Simulation summary

Ni2Pt3Co (space group Cmmm) by PET-OMat-S (machine-learned potential) => unit cell volume (24 atoms) 320.7 Å³, volume per atom 13.36 Å³
PbTiO2Te (space group P4/mmm) by MACE-MPA-0 (machine-learned potential) => unit cell volume 94.78 Å³, number of formula units Z 1
ordered PbZr0.5Ti0.5O3 (space group Fm-3m) by r²SCAN => unit cell volume 528.8 Å³, number of atoms in the cell 40, volume per atom 13.22 Å³
FeCo4Ni8 (space group C2/m) by PET-OMat-S (machine-learned potential) => unit cell volume (26 atoms) 282.3 Å³
Ba2PtCuSb2 (space group P-6m2) by MACE-MPA-0 (machine-learned potential) => unit cell volume 179.0 Å³, number of formula units Z 1, volume per atom 29.84 Å³
PrAlGe (space group I41md) by PET-OMat-S (machine-learned potential) => unit cell volume 274.2 Å³, number of atoms in the cell 12
NaLiSiB3 (space group R-3m) by r²SCAN => unit cell volume (hexagonal axes, Z = 6) 500.8 Å³
ThCuKTeS2 (space group Cmcm) by r²SCAN => unit cell volume (24 atoms) 711.8 Å³
NbP (space group Pnma) by PET-OMat-S (machine-learned potential) => unit cell volume 122.8 Å³, number of atoms in the cell 8
Cs2NaBiBr6 (space group Fm-3m) by HSEsol => unit cell volume (40 atoms) 1471 Å³
PbSiGe2 (space group C2/m) by HSE06 => unit cell volume (16 atoms) 415.8 Å³
Rh2Zn3Sn2 (space group P63/mmc) by r²SCAN => unit cell volume 243.7 Å³, number of formula units Z 2
V8Au (space group I4/mmm) by MACE-MPA-0 (machine-learned potential) => unit cell volume (Z = 2) 248.6 Å³
TlIn3I4 (space group Pm) by r²SCAN => unit cell volume 308.3 Å³, number of atoms in the cell 8
Rh4NiV3 (space group Pmma) by r²SCAN => unit cell volume 209.6 Å³, number of atoms in the cell 16
K4Ge2Si3O12 (space group R-3c) by r²SCAN => unit cell volume (hexagonal axes) 1525 Å³, number of formula units Z 6, volume per atom 12.10 Å³